Computed values

Formula & Symmetry & Functional & Remark & Bulk over shear modulus & Longitudinal sound speed [km/s] & Transverse sound speed [km/s] & Mean sound speed [km/s] & Debye temperature [K] & Minimum lattice thermal conductivity [W/(m K)] \\
\hline
Sc-Pt-In compound Sc$_{5}$Pt$_{6}$In & No. 71 & r2SCAN meta-GGA & metallic, and in good metals electrons carry most of the heat & 3.80 & 4.11 & 1.82 & 2.05 & 234 & 0.63 \\
MgMnN2 & R-3m & r2SCAN meta-GGA & - & 1.26 & 9.55 & 5.93 & 6.54 & 934 & 2.7 \\
cesium zinc iodide (Cs$_{2}$ZnI$_{4}$) & No. 62 & r2SCAN+rVV10 & - & 2.56 & 2.04 & 1.03 & 1.16 & 97 & 0.18 \\
lanthanum vanadium oxide (LaV$_{3}$O$_{9}$) & No. 11 & r2SCAN meta-GGA & - & 3.47 & 4.96 & 2.26 & 2.55 & 320 & 0.94 \\